With r2SCAN with spin–orbit coupling, we obtain for monoclinic CuAs$_3$O$_8$ in C2/m, No. 12 (remark: The undoped crystal's own electrons and holes change the coefficient by 10 μV/K or more up to 10²⁰ per cm³ at 300 K, up to 10²¹ at 600 K and up to 10²¹ at 900 K, and the second set's often at heavier doping and lower temperature too. Those values, of which some even have their sign reversed, hang on the gap, and on giving electrons and holes the same relaxation time. r2SCAN usually makes a gap too narrow. HSE06 gives these bands a gap of 0.96 eV; The holes are so heavy that they may hop rather than move in bands, which the calculation assumes) a undoped conductivity over relaxation time (300 K) of 0.75 ×10¹⁸ per Ω m s, a undoped conductivity over relaxation time (600 K) of 4.8 ×10¹⁸ per Ω m s and a undoped conductivity over relaxation time (900 K) of 10 ×10¹⁸ per Ω m s.
With DFT (r2SCAN), we obtain for orthorhombic Zr$_4$InN$_2$ in Cmcm, No. 63 an absorption of a small sphere in water (400 to 700 nm) of 17 μm²/μm³ and an absorption of a small sphere in water (700 to 1350 nm) of 5.7 μm²/μm³.